FeNi5Pd2 [I4/mmm, tetragonal] / r²SCAN + SOC / spin magnetisation 0.87 T
AgCu2MnS4 [I-42m] / r²SCAN + SOC / spin magnetisation 0.15 T